{"formula": "BiRe3O12", "sg": "R3c", "xc": "r²SCAN", "principal EFG component V_zz at the Bi site [×10²¹ V/m²]": -9.17, "electric field gradient asymmetry η at the bismuth nucleus": 0.00, "Bi quadrupolar coupling constant C_Q (absolute value) [MHz]": 93.6, "highest ν_NQR(Bi) [MHz]": 15.6, "principal EFG component V_zz at the Re site [×10²¹ V/m²]": -10.3, "electric field gradient asymmetry η at the rhenium nucleus": 0.61}